Calculated properties

1. manganese disulfide (MnS2) (space group No. 166): rev-vdW-DF2 (remark: other calculations of this phase find no net moment) magnetic moment 2.82 μB/formula unit
2. La2NiGe3 (space group P6/mmm): DFT (PBE) magnetic moment 0.00 μB/formula unit
3. PrB2C2 (space group P4/mbm): r2SCAN+rVV10 (remark: 4f moments left out) magnetic moment 0.00 μB/formula unit
4. TlTaO3 (space group Pm-3m): DFT (PBEsol) magnetic moment 0.00 μB/formula unit